Within r²SCAN, Pt9Pd4Mg11 (#65) is found to have an E_above_hull of 53 meV/atom, a cohesive energy of the solid of 4.38 eV atom⁻¹, an electronic DOS g(E_F) of 0.22 per eV per atom, a bare Sommerfeld coefficient of 12.2 mJ/(mol K²), a D_calc of 10.86 g/cc and a ΔH_f (incl. SOC) of -0.748 eV atom⁻¹.
Within r2SCAN+rVV10, Bi4AuPd3Sr2 (#115) is found to have an E_above_hull of 41 meV/atom, a cohesive energy of the solid of 3.71 eV atom⁻¹, an electronic DOS g(E_F) of 0.41 per eV per atom, a bare Sommerfeld coefficient of 9.7 mJ/(mol K²), a D_calc of 9.88 g/cc and a ΔH_f (incl. SOC) of -0.546 eV atom⁻¹.
Bi5Y6Te (#12) was studied in r2SCAN+rVV10, where its E_above_hull equals 0.0 meV/atom, its cohesive energy of the solid equals 4.68 eV atom⁻¹, its electronic DOS g(E_F) equals 0.21 per eV per atom, its bare Sommerfeld coefficient equals 5.8 mJ/(mol K²), its D_calc equals 7.67 g/cc and its ΔH_f (incl. SOC) equals -1.214 eV atom⁻¹.
Within r²SCAN, Ta6MoPd (I4/mmm) is found to have an E_above_hull of 26 meV/atom, a cohesive energy of the solid of 7.32 eV atom⁻¹, an electronic DOS g(E_F) of 0.50 per eV per atom, a bare Sommerfeld coefficient of 9.36 mJ/(mol K²), a D_calc of 15.49 g/cc and a ΔH_f (incl. SOC) of -0.142 eV atom⁻¹.
Within r²SCAN, RhCo (#123) is found to have an E_above_hull of 48 meV/atom, a cohesive energy of the solid of 5.06 eV atom⁻¹, an electronic DOS g(E_F) of 0.80 per eV per atom, a bare Sommerfeld coefficient of 3.76 mJ/(mol K²) and a D_calc of 10.55 g/cc.
Al4Ti5La (#123) (on the lattice of LaSc5Al4) was studied in PBEsol+DMFT, where its electronic specific heat coefficient equals 65.38 mJ/(mol K²).
CrVO4-type indium orthophosphate (InPO4) was studied in r²SCAN, where its lowest Γ-point phonon frequency excluding acoustic modes (imaginary reported as negative) equals 92.97 cm^-1, its mean linear expansion coefficient α at 300 K equals 5.397 10⁻⁶/K, its Grüneisen parameter at 300 K equals 0.681, its heat capacity at 300 K under constant pressure equals 99.24 J/(mol K) and its absolute entropy at 298.15 K equals 98.70 J/(mol K).
IrV2C (#166) was studied in PBEsol+DMFT, where its electronic specific heat coefficient equals 8.888 mJ/(mol K²).
Experiment gives CaSnO3 (Pnma) a standard entropy of 83.7 J/(mol K) (298 K). post-perovskite calcium metastannate (CaSnO3) was studied in PBEsol, where its mean linear expansion coefficient α at 300 K equals 9.370 10⁻⁶/K, its Grüneisen parameter at 300 K equals 1.458, its heat capacity at 300 K under constant pressure equals 100.50 J/(mol K) and its absolute entropy at 298.15 K equals 97.60 J/(mol K).
Within r2SCAN+rVV10, HgY2I2 (#166) is found to have an E_above_hull of 1 meV/atom, a cohesive energy of the solid of 3.61 eV atom⁻¹, an electronic DOS g(E_F) of 0.27 per eV per atom, a bare Sommerfeld coefficient of 3.15 mJ/(mol K²), a D_calc of 6.39 g/cc and a ΔH_f (incl. SOC) of -1.170 eV atom⁻¹.
Within PBEsol+DMFT, Ni3Pt2Si2 (#12) is found to have an electronic specific heat coefficient of 8.652 mJ/(mol K²).
gadolinium disilicate (Gd2Si2O7) (#92) was studied in r²SCAN, where its phonon contribution to the entropy (T = 50 K) equals 12 J/(mol K), its phonon contribution to the entropy (T = 100 K) equals 48 J/(mol K), its phonon contribution to the entropy (T = 200 K) equals 126 J/(mol K), its phonon contribution to the entropy (T = 298 K) equals 195 J/(mol K), its phonon contribution to the entropy (T = 600 K) equals 348 J/(mol K) and its phonon contribution to the entropy (T = 1000 K) equals 477 J/(mol K).
Within PBEsol+DMFT, AuNi3C (#221) (on the lattice of Ni3AuO) is found to have an electronic specific heat coefficient of 38.480 mJ/(mol K²).
Within r²SCAN, La3IrPt2Sn3 (P-62m) is found to have an E_above_hull of 0.0 meV/atom, a cohesive energy of the solid of 5.56 eV atom⁻¹, an electronic DOS g(E_F) of 0.30 per eV per atom, a bare Sommerfeld coefficient of 6.48 mJ/(mol K²), a D_calc of 10.58 g/cc and a ΔH_f (incl. SOC) of -1.095 eV atom⁻¹.
Within r²SCAN, Pd2HfMg2 (#65) is found to have an E_above_hull of 90 meV/atom, a cohesive energy of the solid of 4.12 eV atom⁻¹, an electronic DOS g(E_F) of 0.47 per eV per atom, a bare Sommerfeld coefficient of 5.60 mJ/(mol K²), a D_calc of 7.46 g/cc and a ΔH_f (incl. SOC) of -0.520 eV atom⁻¹.
Within r²SCAN, V2PtSi2 (P4/mbm) is found to have an E_above_hull of 58 meV/atom, a cohesive energy of the solid of 5.51 eV atom⁻¹, an electronic DOS g(E_F) of 0.15 per eV per atom, a bare Sommerfeld coefficient of 1.75 mJ/(mol K²), a D_calc of 8.32 g/cc and a ΔH_f (incl. SOC) of -0.630 eV atom⁻¹.
CdIn2SnO6 (R-3) was studied in PBEsol, where its lowest Γ-point phonon frequency excluding acoustic modes (imaginary reported as negative) equals 85.32 cm^-1, its mean linear expansion coefficient α at 300 K equals 4.833 10⁻⁶/K, its Grüneisen parameter at 300 K equals 0.759, its heat capacity at 300 K under constant pressure equals 202.6 J/(mol K) and its absolute entropy at 298.15 K equals 223.2 J/(mol K).
Within r2SCAN+U, Mn2Sr3O6 (#167) is found to have a phonon contribution to the entropy (T = 50 K) of 12 J/(mol K), a phonon contribution to the entropy (T = 100 K) of 57 J/(mol K), a phonon contribution to the entropy (T = 200 K) of 156 J/(mol K), a phonon contribution to the entropy (T = 298 K) of 239 J/(mol K), a phonon contribution to the entropy (T = 600 K) of 411 J/(mol K) and a phonon contribution to the entropy (T = 1000 K) of 547 J/(mol K).
Sn2K2Se5 (#15) was studied in r2SCAN+rVV10, where its phonon contribution to the entropy (T = 50 K) equals 66.6 J/(mol K), its phonon contribution to the entropy (T = 100 K) equals 161.1 J/(mol K), its phonon contribution to the entropy (T = 200 K) equals 294.3 J/(mol K), its phonon contribution to the entropy (T = 298 K) equals 378.9 J/(mol K), its phonon contribution to the entropy (T = 600 K) equals 532.8 J/(mol K) and its phonon contribution to the entropy (T = 1000 K) equals 647.1 J/(mol K).
Within r²SCAN, RhFeGe2 (#26) is found to have an E_above_hull of 70 meV/atom, a cohesive energy of the solid of 4.70 eV atom⁻¹, an electronic DOS g(E_F) of 0.43 per eV per atom, a bare Sommerfeld coefficient of 4.08 mJ/(mol K²) and a D_calc of 8.52 g/cc.
Mg2TeSe (P-4m2) was studied in PET-OMAD-S (machine-learned potential), where its mean linear expansion coefficient α at 300 K equals 1.725 10⁻⁶/K, its Grüneisen parameter at 300 K equals 0.153, its heat capacity at 300 K under constant pressure equals 93.32 J/(mol K) and its absolute entropy at 298.15 K equals 148.04 J/(mol K).
V3Te4Se2 (#12) was studied in r2SCAN+DMFT at 600 K with a fixed double counting, where its magnetic-ion contribution to the states at the poorer edge of the DMFT gap (0 if there is no gap or a wide band sets it) equals 0.00 % and its electronic heat capacity coefficient by DMFT equals 49.5 mJ/(mol K²).
Fe2YLaC4 (#1) (2 + 2 superlattice) was studied in PBEsol+DMFT, where its electronic specific heat coefficient equals 22.600 mJ/(mol K²).
Within r2SCAN+U, NaNiN2O6 (#148) is found to have an E_above_hull of 163 meV/atom, an electronic DOS g(E_F) of 0.28 per eV per atom, a bare Sommerfeld coefficient of 6.7 mJ/(mol K²) and a D_calc of 3.24 g/cc.
Within r²SCAN, LaPt2Au10 (Fmmm) is found to have an E_above_hull of 50 meV/atom, a cohesive energy of the solid of 4.08 eV atom⁻¹, an electronic DOS g(E_F) of 0.35 per eV per atom, a bare Sommerfeld coefficient of 10.7 mJ/(mol K²), a D_calc of 16.85 g/cc and a ΔH_f (incl. SOC) of -0.275 eV atom⁻¹.
Within r²SCAN, Sn2In3NiY3 (#189) is found to have an E_above_hull of 20 meV/atom, a cohesive energy of the solid of 4.05 eV atom⁻¹, an electronic DOS g(E_F) of 0.46 per eV per atom, a bare Sommerfeld coefficient of 9.63 mJ/(mol K²), a D_calc of 7.03 g/cc and a ΔH_f (incl. SOC) of -0.644 eV atom⁻¹.
VW2S5Te (#156) was studied in PBEsol+DMFT, where its electronic specific heat coefficient equals 12.357 mJ/(mol K²).
Sn2Ni8Sb (#71) was studied in PBEsol+DMFT, where its electronic specific heat coefficient equals 22.53 mJ/(mol K²).
Within PBEsol+DMFT, Ni3Sb4 (#12) (at 7.5 GPa) is found to have an electronic specific heat coefficient of 7.826 mJ/(mol K²).
Within r²SCAN, Ta2ScB6 (#191) is found to have an E_above_hull of 15 meV/atom, a cohesive energy of the solid of 7.22 eV atom⁻¹, an electronic DOS g(E_F) of 0.20 per eV per atom, a bare Sommerfeld coefficient of 4.14 mJ/(mol K²), a D_calc of 9.41 g/cc and a ΔH_f (incl. SOC) of -0.873 eV atom⁻¹.
Within PBEsol+DMFT, L12 TaCo3 (Pm-3m) (-3% uniaxial strain along [111]) is found to have an electronic specific heat coefficient of 11.060 mJ/(mol K²).
Within r²SCAN, SrGa3(BO3)4 (R32) is found to have an isochoric heat capacity C_V at T = 50 K of 38 J/(mol K), an isochoric heat capacity C_V at T = 100 K of 126 J/(mol K), an isochoric heat capacity C_V at T = 200 K of 250 J/(mol K), an isochoric heat capacity C_V at T = 298 K of 322 J/(mol K), an isochoric heat capacity C_V at T = 600 K of 426 J/(mol K) and an isochoric heat capacity C_V at T = 1000 K of 468 J/(mol K).